DFT results

r²SCAN + SOC run on Ca4Bi2O (I4/mmm) (remark: The undoped crystal's own electrons and holes change the coefficient by 10 μV/K or more up to 10¹⁸ per cm³ at 900 K, and the second set's often at heavier doping and lower temperature too. Those values hang on the gap, and on giving electrons and holes the same relaxation time. r2SCAN usually makes a gap too narrow. HSE06 gives these bands a gap of 0.87 eV) finished: intrinsic carrier conc. (T = 300 K) = 1.6e+13 cm^-3, intrinsic carrier conc. (T = 600 K) = 2.9e+16 cm^-3, intrinsic carrier conc. (T = 900 K) = 5.1e+17 cm^-3
r²SCAN+rVV10 run on ScNi₂(110) with a niobium digermanide (101̄0) overlayer, lattice match 3 finished: interface separation energy = 3.76 J/m^2, shortest distance across the interface = 2.25 angstrom, contact potential difference Φ(NbGe₂) − Φ(ScNi₂) = -0.436 eV
DFT (r2SCAN) run on Ba₀.₅Sr₀.₅Gd₂O₄ (Pnma, #62), random solid solution finished: enthalpy of formation = -3.49 eV per atom
hybrid DFT (HSE06) run on Ca2AgSbO6 (P21/m) finished: optical dielectric constant = 5.36, optical index n = 2.32, Δn = 0.643, optical reflectivity at photon energies below E_g = 0.158, electronic polarisability = 18.1 Å³ per formula unit
hybrid DFT (HSE06) run on HfTiO₄ (I4₁/amd, #141) finished: theoretical band gap = 5.24 eV; vs experiment: HfTiO4 (orthorhombic, Pbcn): optical gap 3.42 eV (film, annealed, indirect allowed transition, XPS Hf:Ti 0.38:0.62, optical absorption)
DFT (LDA) run on Au₅In (P6̄2m, #189) finished: enthalpy of formation = -0.10 eV per atom
PET-OMat-S (machine-learned potential) run on Zr₂ZnSi (C2, #5), Nb atom occupying a Zr lattice site (next to 3 Si and 4 Zn), 1 in 14 finished: substitutional energy = 0.61 eV
GAM run on RbLiCd₃O₄(0 1 0) surface (Cm, #8), 7.3 Å film finished: E_vac − E_VBM = 4.65 eV
optB88-vdW run on Ga₂IClBr₄ (P1, #1) finished: CBM effective mass = 0.94 m0
DFT (r2SCAN) run on Ba₈Sr₂Ga (C2/m, #12) finished: Ba 5d partial density of states at the Fermi level per eV per Ba atom = 0.75, Sr 4d partial density of states at the Fermi level per eV per Sr atom = 0.61, Ga 4s partial density of states at the Fermi level per eV per Ga atom = 0.017, Ga 4p partial density of states at the Fermi level per eV per Ga atom = 0.50
DFT (r2SCAN) run on Y2MgCo (P4/mmm) finished: Y magnetic moment = -0.12 μB, Mg magnetic moment = 0.07 μB, Co magnetic moment = 1.58 μB
r²SCAN+rVV10 run on Tl₃La₂ScS₆ (C2/m, #12) finished: density-of-states mass of conduction electrons = 1.5 m0, effective density of states in the conduction band at 300 K = 4.6e+19 cm^-3, energy of the next conduction band above the lowest one = 0.22 eV, hole effective mass = 0.41 m0, density of states effective mass of holes = 0.44 m0, VB effective density of states at 300 K = 7.3e+18 cm^-3